Calculated properties

crystal; space group; system; theory; remark; result
strontium chromate(VI); P2₁/c; n-type carriers; r2SCAN with spin–orbit coupling; The electrons are so heavy that they may hop rather than move in bands, which the calculation assumes; "Seebeck coefficient (1e+18 cm⁻³ doping, 300 K) -824 μV K⁻¹; Seebeck coefficient (1e+19 cm⁻³ doping, 300 K) -625 μV K⁻¹; Seebeck coefficient (1e+20 cm⁻³ doping, 300 K) -427 μV K⁻¹; Seebeck coefficient (1e+21 cm⁻³ doping, 300 K) -229 μV K⁻¹"
CaSn₂O₄; Imma; hole transport; r2SCAN with spin–orbit coupling; -; "Seebeck coefficient (1e+18 cm⁻³ doping, 300 K) 545 μV K⁻¹; Seebeck coefficient (1e+19 cm⁻³ doping, 300 K) 349 μV K⁻¹; Seebeck coefficient (1e+20 cm⁻³ doping, 300 K) 168 μV K⁻¹; Seebeck coefficient (1e+21 cm⁻³ doping, 300 K) 56 μV K⁻¹"
niobium oxide trichloride; P4̄2₁m; n-type carriers; r2SCAN with spin–orbit coupling; The electrons are so heavy that they may hop rather than move in bands, which the calculation assumes; "Seebeck coefficient (1e+18 cm⁻³ doping, 300 K) -776 μV K⁻¹; Seebeck coefficient (1e+19 cm⁻³ doping, 300 K) -578 μV K⁻¹; Seebeck coefficient (1e+20 cm⁻³ doping, 300 K) -379 μV K⁻¹; Seebeck coefficient (1e+21 cm⁻³ doping, 300 K) -182 μV K⁻¹"
ZrOsSi; Pnma; n-type carriers; r2SCAN with spin–orbit coupling; The undoped crystal's own electrons and holes change the coefficient by 10 μV/K or more up to 10²¹ per cm³ at 300 K, up to 10²¹ at 600 K and up to 10²¹ at 900 K, and the second set's often at heavier doping and lower temperature too. Those values, of which some even have their sign reversed, hang on the overlap, and on giving electrons and holes the same relaxation time. HSE06 gives these bands a gap of 0.02 eV; "Seebeck coefficient (1e+18 cm⁻³ doping, 300 K) 1 μV K⁻¹; Seebeck coefficient (1e+19 cm⁻³ doping, 300 K) 0 μV K⁻¹; Seebeck coefficient (1e+20 cm⁻³ doping, 300 K) -16 μV K⁻¹; Seebeck coefficient (1e+21 cm⁻³ doping, 300 K) -70 μV K⁻¹"
Bi₄V₂O₁₁; P1̄; n-type carriers; HSE06 with spin–orbit coupling; -; "Seebeck coefficient (1e+18 cm⁻³ doping, 300 K) -541 μV K⁻¹; Seebeck coefficient (1e+19 cm⁻³ doping, 300 K) -347 μV K⁻¹; Seebeck coefficient (1e+20 cm⁻³ doping, 300 K) -186 μV K⁻¹; Seebeck coefficient (1e+21 cm⁻³ doping, 300 K) -71 μV K⁻¹"
Al2GeO5; Cmcm; electrons; r2SCAN with spin–orbit coupling; -; "Seebeck coefficient (1e+18 cm⁻³ doping, 300 K) -394 μV K⁻¹; Seebeck coefficient (1e+19 cm⁻³ doping, 300 K) -204 μV K⁻¹; Seebeck coefficient (1e+20 cm⁻³ doping, 300 K) -64 μV K⁻¹"
lithium triniobate; Cmcm; hole transport; HSE06 with spin–orbit coupling; The holes are so heavy that they may hop rather than move in bands, which the calculation assumes; "Seebeck coefficient (1e+18 cm⁻³ doping, 300 K) 735 μV K⁻¹; Seebeck coefficient (1e+19 cm⁻³ doping, 300 K) 537 μV K⁻¹; Seebeck coefficient (1e+20 cm⁻³ doping, 300 K) 338 μV K⁻¹; Seebeck coefficient (1e+21 cm⁻³ doping, 300 K) 143 μV K⁻¹"
PtSi₃P₂; P1; n-type carriers; HSE06 with spin–orbit coupling; -; "Seebeck coefficient (1e+18 cm⁻³ doping, 300 K) -365 μV K⁻¹; Seebeck coefficient (1e+19 cm⁻³ doping, 300 K) -180 μV K⁻¹; Seebeck coefficient (1e+20 cm⁻³ doping, 300 K) -59 μV K⁻¹; Seebeck coefficient (1e+21 cm⁻³ doping, 300 K) -43 μV K⁻¹"
CaInNbO₅; C2/c; n-type carriers; r2SCAN with spin–orbit coupling; -; "Seebeck coefficient (1e+18 cm⁻³ doping, 300 K) -432 μV K⁻¹; Seebeck coefficient (1e+19 cm⁻³ doping, 300 K) -239 μV K⁻¹; Seebeck coefficient (1e+20 cm⁻³ doping, 300 K) -83 μV K⁻¹; Seebeck coefficient (1e+21 cm⁻³ doping, 300 K) -47 μV K⁻¹"
barium tungsten oxide; P2₁/c; hole transport; r2SCAN with spin–orbit coupling; The holes are so heavy that they may hop rather than move in bands, which the calculation assumes; "Seebeck coefficient (1e+18 cm⁻³ doping, 300 K) 670 μV K⁻¹; Seebeck coefficient (1e+19 cm⁻³ doping, 300 K) 472 μV K⁻¹; Seebeck coefficient (1e+20 cm⁻³ doping, 300 K) 278 μV K⁻¹; Seebeck coefficient (1e+21 cm⁻³ doping, 300 K) 109 μV K⁻¹"
Mg2Sn3O8; P63mc; holes; r2SCAN with spin–orbit coupling; The holes are so heavy that they may hop rather than move in bands, which the calculation assumes; "Seebeck coefficient (1e+18 cm⁻³ doping, 300 K) 767 μV K⁻¹; Seebeck coefficient (1e+19 cm⁻³ doping, 300 K) 569 μV K⁻¹; Seebeck coefficient (1e+20 cm⁻³ doping, 300 K) 372 μV K⁻¹; Seebeck coefficient (1e+21 cm⁻³ doping, 300 K) 188 μV K⁻¹"
Ba₃SnO₄; Pmn2₁; hole transport; HSE06 with spin–orbit coupling; -; "Seebeck coefficient (1e+18 cm⁻³ doping, 300 K) 528 μV K⁻¹; Seebeck coefficient (1e+19 cm⁻³ doping, 300 K) 332 μV K⁻¹; Seebeck coefficient (1e+20 cm⁻³ doping, 300 K) 151 μV K⁻¹; Seebeck coefficient (1e+21 cm⁻³ doping, 300 K) 44 μV K⁻¹"